With the bands' velocities (r2SCAN, with PBEsol's spin-orbit correction), we obtain for Al2SbTe (P4/mmm, no. 123) (spin-orbit: if heavy) an unscreened free-carrier plasma energy (r2SCAN meta-GGA, any SOC correction included) of 6.04 eV.